Calculated properties

* SrCdTlH in P4/nmm, tetragonal: rev-vdW-DF2 net magnetic moment 0.00 μB per atom
* GdWB in P-62m, hexagonal: DFT-r2SCAN density 11.77 g/cm³, cohesive energy 5.74 eV/atom, states at Fermi level 0.58 per eV per atom
* Sr-celsian (SrAl2Si2O8) in C2/c, monoclinic: r²SCAN+rVV10 net magnetic moment 0.00 μB per atom
* Lu2TiAl3 in R-3m, rhombohedral: DFT-r2SCAN net magnetic moment 0.00 μB per atom